DFT results

monoclinic Cu2GeO3 (No. 9), nitrogen-on-oxygen substitution; derived from HSE06, and from the study of a defect (r2SCAN, against HSE06's band edges); energy separation between the dopant's acceptor level and the closer band edge 0.24 eV